Computed values

LAK run on LaNi4Y3 in Cm (remark: doubtful: it includes the strain energy of another functional's geometry) finished: mixing energy relative to LaNi and YNi in the Cmcm structure = 11.10 meV per atom